First-principles data

With r²SCAN, we obtain for ScMgCu<sub>2</sub>Ga<sub>2</sub> (P-3m1) a real permittivity ε′ at 633 nm of -3.8 and an imaginary part of the dielectric function at 633 nm of 15.
With r²SCAN, we obtain for La<sub>7</sub>Ga<sub>3</sub>N<sub>2</sub> (Cmmm) a real permittivity ε′ at 633 nm of -4.6 and an imaginary part of the dielectric function at 633 nm of 19.